Calculated properties

According to PBEsol, CaLa2Ir (space group R3m) has a volume of the conventional unit cell (hexagonal axes, Z = 3) of 427.1 Å³.
According to r2SCAN, tetragonal VF₃ (space group P4₂/mnm) has a volume of the unit cell of 196.8 Å³ and a number of formula units Z of 4.
At the PBEsol level, orthorhombic Sc₃AsTe (space group Pnma) shows a volume of the conventional unit cell (Z = 4) of 427.8 Å³.
According to MACE-MPA-0 (machine-learned potential), tetragonal TaPd₉InGa (space group I4/mmm) has a volume of the conventional unit cell (Z = 4) of 756.7 Å³.
At the HSE06 level, rhombohedral Ba₃W₂O₉ (space group R3̄c) shows a unit cell volume (hexagonal axes, Z = 6) of 1259 Å³ and a volume per atom of 14.99 Å³.
At the HSE06+D3(BJ) level, S (space group C2221) shows a unit cell volume (8 atoms) of 191.9 Å³.
At the r2SCAN level, CoFeNi2 (space group P4mm) shows a volume of the conventional unit cell (4 atoms) of 43.62 Å³.
At the HSE06 level, tetragonal Ca₂FeNi₃P₄ (space group P4̄m2) (remark: not the ground state; doubtful: the cell isn't fully relaxed) shows a volume of the unit cell of 148.7 Å³, a number of atoms in the cell of 10 and a volume per atom of 14.87 Å³.
According to r2SCAN, hexagonal CaPdC₃ (space group P6/mmm) has a unit cell volume of 137.4 Å³ and a number of atoms in the cell of 10.
At the PBEsol level, monoclinic ordered GeTe₀.₅S₁.₅ (space group C2) shows a unit cell volume of 314.8 Å³ and a number of atoms in the cell of 12.
At the MACE-MPA-0+D3(BJ) (machine-learned potential) level, monoclinic WMoSe₄ (space group C2/m) shows a volume of the conventional unit cell of 494.7 Å³ and a number of formula units Z of 4.
At the HSE06 level, Au4Mg2SiGeS6Se2 (space group Cm) shows a volume of the conventional unit cell of 730.0 Å³ and a number of atoms in the cell of 32.
At the LDA level, orthorhombic PbGe₃ (space group Cmcm) shows a cell volume of 428.2 Å³ and a number of formula units Z of 4.
At the r2SCAN level, orthorhombic NaP (space group P2₁2₁2₁) shows a cell volume (Z = 8) of 337.3 Å³ and a volume per atom of 21.08 Å³.
At the PBE level, monoclinic SnZnSeTe (space group Pm) shows a unit cell volume of 123.9 Å³, a number of atoms in the cell of 4 and a volume per atom of 30.97 Å³.
According to r2SCAN, trigonal Nb₂Cr₄Mo₃ (space group P3̄m1) has a volume of the unit cell (9 atoms) of 128.5 Å³ and a volume per atom of 14.28 Å³.
At the PBEsol level, cubic Li₃SrGaTe₄ (space group P4̄3m) shows a volume of the conventional unit cell of 277.2 Å³, a number of formula units Z of 1 and a volume per atom of 30.80 Å³.
According to LDA, ZnMgO2 (space group Pmmn) has a cell volume V of 73.39 Å³ and a number of formula units Z of 2.
At the PBE level, tetragonal Pt₃Au₅ (space group P4mm) shows a volume of the conventional unit cell (8 atoms) of 136.0 Å³ and a volume per atom of 17.00 Å³.
At the r2SCAN+rVV10 level, CsPt2Al2 (space group R-3m) shows a unit cell volume (hexagonal axes) of 383.0 Å³, a number of atoms in the cell of 15 and a volume per atom of 25.53 Å³.
At the r2SCAN level, trigonal BaRuV₂O₈ (space group P3̄m1) shows a volume of the unit cell (12 atoms) of 187.8 Å³.
At the r2SCAN level, orthorhombic YbNiB₄ (space group Pbam) shows a cell volume V (24 atoms) of 222.7 Å³.
According to r2SCAN, orthorhombic Cu₃TaTe₂S₂ (space group Cmm2) has a unit-cell volume (Z = 2) of 376.6 Å³.
At the PET-MAD-S 1.6 (machine-learned potential) level, CaTi2Ir3 (space group P4/mmm) shows a conventional cell volume of 100.3 Å³, a number of atoms in the cell of 6 and a volume per atom of 16.71 Å³.
According to optB86b-vdW, tetragonal Fr₂AgSbBr₂Cl₄ (space group I4/mmm) has a volume of the unit cell of 640.6 Å³, a number of formula units Z of 2 and a volume per atom of 32.03 Å³.
According to PBEsol, orthorhombic PtGeSe (space group Pca2₁) has a conventional cell volume of 218.6 Å³ and a number of formula units Z of 4.
According to r2SCAN, monoclinic Ra₄Au₃ (space group C2/m) has a unit cell volume (14 atoms) of 641.3 Å³.
According to PBE, orthorhombic CoMoTeO₆ (space group P2₁2₁2) has a unit-cell volume of 252.5 Å³, a number of formula units Z of 2 and a volume per atom of 14.03 Å³.
At the r2SCAN level, antiperovskite Ba3SnO (space group Pm-3m) shows a cell volume of 163.2 Å³ and a number of formula units Z of 1.
According to r2SCAN, TaRuCN (space group P-6) has a volume of the conventional unit cell of 134.5 Å³, a number of atoms in the cell of 12 and a volume per atom of 11.21 Å³.
At the r2SCAN+U level, tetragonal Cu₂BeO₃ (space group P4̄m2) shows a volume of the conventional unit cell (6 atoms) of 54.66 Å³.
At the SevenNet-l3i5 (machine-learned potential) level, orthorhombic Sn₃SiO₈ (space group Cmmm) shows a volume of the conventional unit cell of 272.6 Å³ and a number of formula units Z of 2.